AgPS4 in P-1 was studied in r2SCAN+rVV10, where its energy above hull equals 89 meV/atom, its cohesive energy equals 3.28 eV/atom and its density equals 2.90 g/cm³.
A neutral Gd vacancy in Gd6MoO12 in R-3 (Gd-rich) was studied in r²SCAN, where its unrelaxed formation energy equals 14.79 eV and its change of net moment equals 6 μB.
Within r²SCAN, a neutral gold vacancy (site 4 of 4) in Pd2Au8Al in P-1 (calculated in a cell of 33 atoms) is found to have a mean outward shift of the defect site's first shell of neighbours of -0.069 Å and a largest shift of a host atom of 0.164 Å.
CaLa2Au in P4mm was studied in r²SCAN, where its energy of formation equals -0.4 eV/atom.
Within r²SCAN, Y3Mg3IrCuAu in P-6 is found to have an absorption of a small sphere in water (400 to 700 nm) of 21 μm²/μm³ and an absorption of a small sphere in water (700 to 1350 nm) of 5.6 μm²/μm³.
Y3Ga5O12 in Ia-3d was studied in an optimally tuned hybrid (PBE-based), where its tuned share of exact exchange at short range equals 27.3 % and its spread of the Wannier function that it's tuned on equals 1.13 Å².
Hole transport in Cu2HgSnTe2S2 in Fmm2 was studied in r2SCAN + SOC (remark: The undoped crystal's own electrons and holes change the coefficient by 10 μV/K or more up to 10²⁰ per cm³ at 300 K, up to 10²⁰ at 600 K and up to 10²¹ at 900 K, and the second set's often at heavier doping and lower temperature too. Those values, of which some even have their sign reversed, hang on the overlap, and on giving electrons and holes the same relaxation time. r2SCAN can close a real gap. HSE06 gives these bands a gap of 0.23 eV), where its highest power factor over relaxation time (300 K) equals 10 ×10¹⁰ W/(m K² s), its highest power factor over relaxation time (600 K) equals 30 ×10¹⁰ W/(m K² s) and its highest power factor over relaxation time (900 K) equals 45 ×10¹⁰ W/(m K² s).
Within PET-OMAD-S (machine-learned potential), NaIrS2 in R-3m is found to have an elastic constant C44 of 27.14 GPa, a Poisson's ratio (Hill average) of 0.287, a longitudinal speed of sound in a polycrystal of 4.371 km/s, a transverse speed of sound in a polycrystal of 2.388 km/s and an elastic Debye temperature of 305.6 K.
Within LDA, tellurium-site bromine (5-fold site) in Sc4Te4Se in C2/m (1/12 substitution) is found to have a density of states within about 0.4 eV of the Fermi level of 0.499 states/eV per atom.
Tl2TeAt4 in I4/mmm was studied in r2SCAN+rVV10, where its electron density of states mass equals 1.2 m_e, its effective density of conduction states at 300 K equals 3.3e+19 per cm³, its distance to the next conduction band equals 1.34 eV, its hole mass equals 1.6 m_e, its hole density of states mass equals 1.5 m_e and its effective density of valence states at 300 K equals 4.5e+19 per cm³.
Within r2SCAN+rVV10, Cu2HgBeO5 in P1 is found to have a net moment of 0.0 μB/atom.
Rb3Na3CrBr8 in C2/m was studied in r2SCAN+U+rVV10, where its magnetisation equals 0.095 T.
Within HSE, Mg2InN in P63/mmc is found to have a net moment of 0.0 μB/atom.
Pd2NbGa in P4/mmm was studied in r²SCAN, where its states at the Fermi level equals 0.59 per eV per atom.
YZnF5 in C2/c (at 300 K) was studied in r²SCAN, where its lattice thermal conductivity (a) equals 3.6 W/(m K), its lattice thermal conductivity (b) equals 2.0 W/(m K) and its lattice thermal conductivity (c) equals 2.6 W/(m K).
Within r²SCAN, Mg2NiAuN in P4/mmm is found to have a reflectance (450 nm) of 57 %, a reflectance (550 nm) of 59 %, a reflectance (633 nm) of 59 % and a reflectance (650 nm) of 59 %.
Na2RhH2F8 in C2/m was studied in r²SCAN, where its electrons per atom (filled shells, Rh 4d) equals 6.6, its band centre from the valence band top (filled shells, Rh 4d) equals -3.18 eV, its electrons per atom (filled shells, H 1s) equals 0.3, its band centre from the valence band top (filled shells, H 1s) equals -7.27 eV, its electrons per atom (filled shells, F 2p) equals 5.6 and its band centre from the valence band top (filled shells, F 2p) equals -3.63 eV.
Within r²SCAN, Ta4CoNi in P4/mcc is found to have a width of hyperbolic range of 0.00 eV and a mean interband ε2 from 800 to 2500 nm of 50.
Within HSE06+D3, Be2SeS in Imma is found to have a mean distance from S to its 4 nearest neighbours of 2.107 Å.
Within r2SCAN+rVV10, HgCdTe2 in P3m1 is found to have a states at Fermi level with spin-orbit coupling of 0.006 per eV per atom.
Ag2MgCl2Br2 in Cmmm was studied in GGA-PBEsol, where its density equals 4.730 g/cm³, its mean distance to the nearest neighbour equals 2.623 Å, its lattice constant a equals 7.730 Å, its lattice constant b equals 11.12 Å, its lattice constant c equals 3.846 Å and its mean distance from the Ag site to its 6 nearest neighbours equals 2.754 Å.
Within r²SCAN, FeRh4ZnIn2 in P4/mmm is found to have a volume of 15 Å³/atom.
Within r²SCAN, the (2 2 -1) face of LaMoN3 in Cm is found to have a surface energy of 1.2 J/m2.
RbCl(100) (Fm-3m) on TlSbTe2(10-14) (R-3m) was studied in r2SCAN+rVV10, where its work of separation equals 0.313 J/m², its shortest distance across equals 3.25 Å and its interface dipole equals -0.963 eV.